Compound  Symmetry  Method  Remark  Computed VBM–CBM gap [eV]
Cr4InCuS8  No. 160  HSE06  -  0.08
Pb2VBr6  No. 12  HSE06  doubtful: the step to a band edge, which was taken from another method's bands, may not hold here  2.88